First-principles data

When MgSrBaAs2 in Cmc21 is calculated with r2SCAN+rVV10, the C_V at 50 K is 48.0 J/(mol K), the C_V at 100 K is 89.5 J/(mol K), the C_V at 200 K is 113.5 J/(mol K), the C_V at 298 K is 119.5 J/(mol K), the C_V at 600 K is 123.5 J/(mol K) and the C_V at 1000 K is 124.0 J/(mol K).

In the lab, unstrained Nb (bcc, Im-3m) shows a Sommerfeld coefficient of 7.79 mJ/(mol K²). We ran PBEsol+DMFT on niobium (Nb) (ε_biax = +1% in the (001) plane) and found that its Sommerfeld coefficient γ is 3.966 mJ/(mol K²).

When Nb3U2Ge4 in Pnma is calculated with r²SCAN, the energy above the convex hull is 0.0 meV/atom, the cohesive energy (E_coh) is 5.66 eV/atom, the density of states at the Fermi level is 0.62 per eV per atom, the γ_band is 13.14 mJ/(mol K²), the theoretical density is 10.08 g/cm³ and the SOC-corrected formation energy is -0.591 eV/atom.

When TiAg in R-3m is calculated with PBEsol+DMFT, the Sommerfeld coefficient γ is 8.672 mJ/(mol K²).

When Fe4TaSc in F-43m is calculated with r²SCAN, the energy above the convex hull is 10 meV/atom, the cohesive energy (E_coh) is 5.23 eV/atom, the density of states at the Fermi level is 0.59 per eV per atom, the γ_band is 8.28 mJ/(mol K²), the theoretical density is 8.93 g/cm³ and the SOC-corrected formation energy is -0.126 eV/atom.

When the (100) surface of Fe2TlS2 in I4/mmm (3.6 Å film) is calculated with PBEsol+DMFT, the Sommerfeld coefficient γ is 38.220 mJ/(mol K²).

When InCoFeV in F-43m is calculated with PBEsol+DMFT (remark: not the ground state), the Sommerfeld coefficient γ is 35.828 mJ/(mol K²).

We ran r²SCAN on Ga4Ni4Sr3 in I-43m and found that its energy above the convex hull is 13 meV/atom, its cohesive energy (E_coh) is 3.63 eV/atom, its density of states at the Fermi level is 0.48 per eV per atom, its γ_band is 12.5 mJ/(mol K²) and its theoretical density is 6.05 g/cm³.

Experimentally, Pt0.5Ni0.5 (alloy, disordered fcc, Fm-3m) has a Sommerfeld coefficient of 12.81 mJ/(mol K²) (polycrystal, disordered, low-temperature specific heat). We ran PBEsol+DMFT at 600 K with a fixed double counting on CuAu-type PtNi (double counting: fixed, bands: pbesol, kelvin: 600) and found that its relative DMFT spectral weight of the magnetic ions at the poorer gap edge (taken as 0 for no gap or a gap set by a wide band) is 0.00 % and its electronic heat capacity coefficient by DMFT is 13.6 mJ/(mol K²).

When ZrCo2Al in Fm-3m (on the lattice of ZrCo2Ga) is calculated with PBEsol+DMFT, the Sommerfeld coefficient γ is 21.716 mJ/(mol K²).

When the (100) surface of CoTaZrSi2 in I-4m2 (slab thickness = 3.8 Å) is calculated with PBEsol+DMFT, the Sommerfeld coefficient γ is 10.585 mJ/(mol K²).

We ran r²SCAN on IrMoNb2 in P4/mmm and found that its energy above the convex hull is 50 meV/atom, its cohesive energy (E_coh) is 6.75 eV/atom, its density of states at the Fermi level is 0.67 per eV per atom, its γ_band is 6.32 mJ/(mol K²), its theoretical density is 12.01 g/cm³ and its SOC-corrected formation energy is -0.346 eV/atom.

When MnTa2B2 in Immm is calculated with r²SCAN, the energy above the convex hull is 42 meV/atom, the cohesive energy (E_coh) is 6.97 eV/atom, the density of states at the Fermi level is 0.45 per eV per atom, the γ_band is 5.25 mJ/(mol K²), the theoretical density is 12.87 g/cm³ and the SOC-corrected formation energy is -0.668 eV/atom.

When TaInCoS3 in P21/m is calculated with r²SCAN, the energy above the convex hull is 104 meV/atom, the cohesive energy (E_coh) is 4.77 eV/atom, the density of states at the Fermi level is 0.20 per eV per atom, the γ_band is 2.82 mJ/(mol K²), the theoretical density is 6.15 g/cm³ and the SOC-corrected formation energy is -0.772 eV/atom.

When Al2Zn3Ba in Cmcm is calculated with r²SCAN, the energy above the convex hull is 23 meV/atom, the cohesive energy (E_coh) is 2.52 eV/atom, the density of states at the Fermi level is 0.28 per eV per atom, the γ_band is 4.02 mJ/(mol K²) and the theoretical density is 5.23 g/cm³.

We ran r²SCAN on La2MgCu3Ge4 in P-4m2 and found that its energy above the convex hull is 32 meV/atom, its cohesive energy (E_coh) is 4.26 eV/atom, its density of states at the Fermi level is 0.30 per eV per atom, its γ_band is 7.0 mJ/(mol K²) and its theoretical density is 6.82 g/cm³.

When RhYBN in P4/nmm is calculated with r²SCAN, the energy above the convex hull is 0.0 meV/atom, the cohesive energy (E_coh) is 6.43 eV/atom, the density of states at the Fermi level is 0.27 per eV per atom, the γ_band is 2.52 mJ/(mol K²) and the theoretical density is 7.10 g/cm³.

When Ru3MoV12 in P4/mmm is calculated with r²SCAN, the energy above the convex hull is 13 meV/atom, the cohesive energy (E_coh) is 5.31 eV/atom, the density of states at the Fermi level is 0.65 per eV per atom, the γ_band is 24.5 mJ/(mol K²) and the theoretical density is 7.89 g/cm³.

When ζ-dimanganese nitride (Mn2N) is calculated with r²SCAN, the specific heat (300 K) is 0.527 J g⁻¹ K⁻¹ and the electronic specific heat C_el is 0.9 J/(mol K).

When Pd2Ba4O in I4/mmm is calculated with r²SCAN, the energy above the convex hull is 79 meV/atom, the cohesive energy (E_coh) is 3.81 eV/atom, the density of states at the Fermi level is 0.64 per eV per atom, the γ_band is 10.50 mJ/(mol K²) and the theoretical density is 5.75 g/cm³.

When Cu3Rh2 in R-3m is calculated with PBEsol+DMFT, the Sommerfeld coefficient γ is 25.485 mJ/(mol K²).

When Ru3Ni2 in R-3m (same cell size and shape as Ni2Cu3) is calculated with PBEsol+DMFT, the Sommerfeld coefficient γ is 19.635 mJ/(mol K²).

When Pd7Er3P4 in C2/m is calculated with r²SCAN, the energy above the convex hull is 7 meV/atom, the density of states at the Fermi level is 0.55 per eV per atom, the γ_band is 18.2 mJ/(mol K²) and the theoretical density is 9.96 g/cm³.

We ran r2SCAN+rVV10 on Hf2Te3 in R-3 and found that its energy above the convex hull is 11 meV/atom, its cohesive energy (E_coh) is 5.08 eV/atom, its density of states at the Fermi level is 0.37 per eV per atom, its γ_band is 4.35 mJ/(mol K²), its theoretical density is 8.91 g/cm³ and its SOC-corrected formation energy is -0.900 eV/atom.